[PET-OMat-S (machine-learned potential)] SrCd6Zn2Ag2 (space group Amm2): cell volume V = 499.2 Å³, number of formula units Z = 2
[GGA-PBEsol] monoclinic silver nickel iodide (AgNiI4) (space group C2): unit-cell volume (12 atoms) = 403.4 Å³, volume per atom = 33.62 Å³
[rVV10] rhombohedral H3SBr (space group R3m): unit cell volume (hexagonal axes) = 228.4 Å³, number of atoms in the cell = 15
[PET-MAD-S 1.6 (machine-learned potential)] tetragonal intermetallic TiRh2Li (space group P4/mmm): unit-cell volume = 53.80 Å³, number of formula units Z = 1
[r²SCAN] AlAs (space group P42/mnm): volume of the conventional unit cell = 191.6 Å³, number of formula units Z = 4, volume per atom = 23.95 Å³
[r2SCAN+rVV10] monoclinic Sn2ReS3Se3 (space group Cm): volume of the conventional unit cell = 404.4 Å³, number of atoms in the cell = 18
[DFT-LDA] ZrOS (space group P-4m2): cell volume V (6 atoms) = 108.1 Å³, volume per atom = 18.01 Å³
[GGA-PBEsol] tetragonal Tl2CuSbS4 (space group I-42m): unit cell volume (16 atoms) = 428.6 Å³